compound, space group, system, functional, transition level above valence band (+1/0) [eV], transition level below conduction band (+1/0) [eV]
rock-salt BaTe, Fm-3m, I on Te's site, HSE, 2.26, 0.04